Computed values

| Crystal | Symmetry | System | Theory | Minimum Γ-point optical phonon frequency using r2SCAN with a Hubbard U correction (imaginary modes negative) [cm^-1] | max. phonon frequency at q = 0 (r2SCAN+U, without NAC) [cm^-1] | Lowest vibrational frequency among modes that double the unit cell (r2SCAN with Hubbard U, negative for an unstable mode) [cm^-1] | Frequency of the most unstable phonon mode from r²SCAN+U (negative, or 0 if all modes are stable) [cm^-1] | Phonon ω_max (r2SCAN+U) [cm^-1] | r²SCAN+U mean phonon frequency ⟨ω⟩ [cm^-1] |
|---|---|---|---|---|---|---|---|---|---|
| Pt3ZnO6 | No. 65 | element: Zn | r²SCAN+U, harmonic | 100 | 741 | 33 | 0 | 779 | 390 |